V$_{2}$CS$_{2}$ (P-3m1, No. 164), atomically thin sheet, 3L / rVV10 / energy of cleavage: 0.48 J/m^2
ZrS$_{2}$I$_{2}$ (C2/m, No. 12), atomically thin sheet, number of layers: 1 / MACE-MPA-0+D3(BJ) (machine-learned potential) / energy of cleavage: 0.25 J/m^2
ZnB2C8N8 (P-3m1), 2D form, 2-layer stack / HSE06+D3 / energy of cleavage: 0.36 J/m^2
PtSn$_{2}$S$_{6}$ (C2/m, No. 12), atomically thin sheet, number of layers: 1 / r²SCAN+D3(BJ) / energy of cleavage: 0.31 J/m^2
Zr2TiS4Se2 (Cm), sheet, 1 layer / r²SCAN+D3(BJ) (remark: doubtful) / energy of cleavage: 0.36 J/m^2
NbSe$_{5}$ (Cmcm, No. 63), atomically thin sheet, 3L / r²SCAN+D3(BJ) / energy of cleavage: 0.34 J/m^2
VHfS$_{2}$Se$_{2}$ (Cm, No. 8), atomically thin sheet, 2L / rVV10 / energy of cleavage: 0.43 J/m^2
Ge8S3Se3Te2 (Cm), sheet, 1 layer / rVV10 / energy of cleavage: 0.48 J/m^2
VHf$_{2}$S$_{4}$Te$_{2}$ (C2/m, No. 12), atomically thin sheet, 2L / rVV10 / energy of cleavage: 0.34 J/m^2
ZrTeSe$_{4}$ (P2/m, No. 10), atomically thin sheet, number of layers: 1 / rev-vdW-DF2 / energy of cleavage: 0.30 J/m^2
Bi$_{2}$SrO$_{4}$ (R-3m, No. 166), atomically thin sheet, 2L / rev-vdW-DF2 / energy of cleavage: 0.30 J/m^2
Ge$_{4}$Se$_{3}$Te (P2$_{1}$/m, No. 11), atomically thin sheet, 2L / rev-vdW-DF2 / energy of cleavage: 0.44 J/m^2
VPO$_{5}$ (P4/nmm, No. 129), atomically thin sheet, number of layers: 1 / PET-OMAD-S+D3(BJ) (machine-learned potential) / energy of cleavage: 0.43 J/m^2
SrH$_{2}$S$_{2}$ (P-3m1, No. 164), atomically thin sheet, 2L / BEEF-vdW / energy of cleavage: 0.16 J/m^2
Ta$_{2}$PtSe$_{6}$ (C2/m, No. 12), atomically thin sheet, 2L / r²SCAN+rVV10 / energy of cleavage: 0.38 J/m^2
Bi$_{3}$Sb$_{3}$S$_{2}$Te$_{7}$ (P1, No. 1), atomically thin sheet, number of layers: 1 / rVV10 / energy of cleavage: 0.40 J/m^2
GeSeTe (P21/m), sheet, 2 layers / r²SCAN+rVV10 / energy of cleavage: 0.42 J/m^2
BaSbSe$_{2}$F (P2$_{1}$/c, No. 14), atomically thin sheet, 2L / SevenNet-0+D3(BJ) (machine-learned potential) / energy of cleavage: 0.49 J/m^2
Sn$_{3}$Hf$_{2}$S$_{9}$Se (Cm, No. 8), atomically thin sheet, 2L / PET-MAD-S 1.6+D3(BJ) (machine-learned potential) / energy of cleavage: 0.33 J/m^2
ScSe$_{2}$ (P-1, No. 2), atomically thin sheet, 3L / rVV10 / energy of cleavage: 0.46 J/m^2
AsNbO$_{4}$ (P-1, No. 2), atomically thin sheet, 2L / r²SCAN+D3(BJ)-ATM / energy of cleavage: 0.21 J/m^2
ZrSn$_{2}$F$_{8}$ (C2/m, No. 12), atomically thin sheet, 2L / rVV10 / energy of cleavage: 0.33 J/m^2
Ga3TeSeS (Cm, No. 8), sheet, 1L nanosheet / LDA / energy of cleavage: 0.15 J/m^2
SiBiTe3 (R-3), sheet, 1 layer / HSE06+D3 / energy of cleavage: 0.20 J/m^2
Ga2SeS (R3m), sheet, 1 layer / MACE-MPA-0+D3(BJ) (machine-learned potential) / energy of cleavage: 0.32 J/m^2
BiSeBr (P3m1), sheet, 2 layers / LDA / energy of cleavage: 0.19 J/m^2
BiSF (Pnma, No. 62), atomically thin sheet, 2L / MACE-MPA-0+D3(BJ) (machine-learned potential) / energy of cleavage: 0.86 J/m^2
VSCl (C2/m, No. 12), atomically thin sheet, 2L / rVV10 / energy of cleavage: 0.38 J/m^2